| crystal | symmetry | case | method | vacuum work function [eV] |
|---|---|---|---|---|
| ZrCuSiP | P4/nmm | (001) slab, terminated by 2 Cu, with P beneath | r2SCAN meta-GGA | 4.9 |